Calculated properties

Crystal & Symmetry & Method & Result \\
\hline
orthorhombic CrSb₂ & Fdd2 & r2SCAN & magnetic moment 0.00 μB/formula unit \\
half-Heusler LiCdSb & - & r2SCAN+rVV10 & magnetic moment 0.00 μB per formula unit \\
rhombohedral CoO & R3m & PBE+U & M_tot 0.00 μB per formula unit \\
LiVS2 & C2/m & vdW-DF-cx & total spin moment per formula unit 0.00 μB \\